Simulation summary

[r²SCAN] CuAl (Pmmn, orthorhombic): states at the Fermi level = 0.18 per eV per atom
[r²SCAN] La4FeSb2S10 (Pbcm, orthorhombic): gap slope with pressure = -40.0 meV/GPa, calculated gap slope with log volume = 2.51 eV, calculated least direct gap slope with log volume = 2.51 eV, log moment slope with log volume = 0.09, hydrostatic bulk modulus = 62.8 GPa
[HSE] Y3Al5O12 (Ia-3d, cubic), Sb_i diffusion, garnet, 1- charge state (remark: In r2SCAN a form with the displaced host atom further from the guest, or the host further rearranged, lies up to 0.4 eV below the lowest compact form; The lowest form's or the saddle's largest moves, in the smaller cell and then in HSE06, add up to over 0.8 Å, so HSE06's value is less sure): migration barrier (in all three dimensions) = 0.75 eV
[PET-OMat-S (machine-learned potential)] Y3ZnN (P4/mmm, tetragonal): formation energy = -0.8 eV per atom
[r²SCAN] WNi3In2 (P4/mmm, tetragonal): density of states within about 0.2 eV of the Fermi level = 0.664 states/eV per atom
[r²SCAN] HfCrAl6 (P4/mmm): quadrupole coupling size (Cr) = 1.80 MHz, highest NQR line (Cr) = 0.898 MHz
[r2SCAN+U] Gd2VO5 (P21/c) (remark: the magnetic order is undecided): largest atomic moment = 6.83 μB, magnetisation = 0.74 T, lead of parallel spins over the best other order = -3 meV per magnetic atom
[r²SCAN] Ca3Ge0.381Sn0.619O (Pm-3m, cubic), random solid solution: volume = 22 Å³ per atom
[r2SCAN+rVV10] layered boron nitride-structured boron nitride (0001)/bismuth(0001) interface: spacing = 3.69 Å
[r2SCAN with hybrid band edges] Ti0.8Ta0.2O2.1 on silicon (remark: a learned potential made the glass; this method failed its lab check): hole barrier = 3.406 eV
[GGA-PBEsol] HfAlNbN3 (P3m1): volume = 10 Å³ per atom
[r²SCAN] KEu2TaO6 (C2/m): magnetisation = 0.96 T
[r²SCAN] ZrVGe (I4/mmm, tetragonal): density = 6.94 g/cm³, energy above competing phases = -87 meV/atom, cohesive energy = 5.50 eV/atom, states at Fermi level = 0.34 per eV per atom
[HSE06 + SOC] In0.25Al0.75P0.125Sb0.875/Al0.8125Ga0.1875As0.125Sb0.875 on GaSb(001): electron barrier from the first layer into the second = -0.006 eV, hole barrier from the first layer into the second = 0.044 eV, calculated first layer's gap = 1.388 eV, calculated second layer's gap = 1.425 eV
[r²SCAN] Y3Co (Pnma), no spin: volume = 26 Å³ per atom
[r²SCAN] Ta7Mo (Pmmm, orthorhombic): field gradient Vzz (Mo) = 1.58 ×10²¹ V/m², field gradient's asymmetry (Mo) = 0.09, quadrupole coupling size (Mo) = 0.838 MHz, highest NQR line (Mo) = 0.251 MHz
[GGA-PBEsol] BiSeO (I4/mmm): shear modulus (Hill average) = 19.16 GPa, Young's modulus (Hill average) = 53.11 GPa, elastic constant C11 = 131.8 GPa, elastic constant C12 = 78.77 GPa, elastic constant C13 = 43.15 GPa, elastic constant C33 = 114.0 GPa
[r²SCAN] SrGeOSe2 (P212121): rms displacement at 298 K (Sr, a) = 0.130 Å, rms displacement at 298 K (Sr, b) = 0.122 Å, rms displacement at 298 K (Sr, c) = 0.145 Å, rms displacement at 298 K (Ge, a) = 0.102 Å, rms displacement at 298 K (Ge, b) = 0.097 Å, rms displacement at 298 K (Ge, c) = 0.100 Å
[r2SCAN + SOC] Sr2AgSbO6 (P21/c, monoclinic), hole carriers (remark: The undoped crystal's own electrons and holes change the coefficient by 10 μV/K or more up to 10¹⁸ per cm³ at 900 K, and the second set's often at heavier doping and lower temperature too. Those values hang on the gap, and on giving electrons and holes the same relaxation time. r2SCAN usually makes a gap too narrow): Seebeck coefficient at 300 K (doping 1e+18 per cm³) = 670 μV/K, Seebeck coefficient at 300 K (doping 1e+19 per cm³) = 473 μV/K, Seebeck coefficient at 300 K (doping 1e+20 per cm³) = 288 μV/K, Seebeck coefficient at 300 K (doping 1e+21 per cm³) = 148 μV/K
[r²SCAN] YAg(SO4)2 (R-3, rhombohedral): energy above hull = 51 meV/atom, cohesive energy = 4.86 eV/atom, density = 4.17 g/cm³
[r²SCAN] Y4Ga2Te (I-42d, tetragonal): plasma frequency = 0.86 eV, rms Fermi velocity = 2.29 ×10⁵ m/s, resistivity times mean free path = 187 ×10⁻¹⁶ Ω m², lowest plasma frequency = 0.83 eV, highest plasma frequency = 0.90 eV, resistivity times mean free path along best axis = 159 ×10⁻¹⁶ Ω m²
[r2SCAN+rVV10 shifted to the HSE06 gap] C13H14FNO2S2Si (P-1): refractive index at long wavelengths = 1.78, electronic permittivity = 3.16, refractive index at 589 nm = 1.83, birefringence at long wavelengths = 0.318, birefringence at 589 nm = 0.372, Abbe number = 18
[r²SCAN] Ti3MoPt (Cmcm, orthorhombic): colour CIELAB (L*) = 83, colour CIELAB (a*) = -1, colour CIELAB (b*) = 2, colour CIELAB (C*) = 2
[r²SCAN] MgIrPtAl (F-43m): states at the Fermi level = 0.34 per eV per atom